DFT results

1. MgAs3P (Pc): r2SCAN volume of the unit cell 224.9 Å³, number of formula units Z 2, volume per atom 22.49 Å³